1. orthorhombic Freon 12 in #43: r²SCAN+D4 volume 20 Å^3/atom
2. LiNbO3-type ZnTiO3 in R3c: rigid-ion Morse (force field) volume 10 Å^3/atom